YNi3CuAl in P2/m / r2SCAN / modulus of rigidity: 68.1 GPa / Young modulus: 176 GPa / Poisson's ratio ν: 0.29 / mass density: 6.96 g/cm^3 / inverse volume compressibility: 141 GPa / universal elastic anisotropy (AU): 0.11
Y2VAsO8 in I-4m2, #119 / HLE16 / calculated band gap: 3.26 eV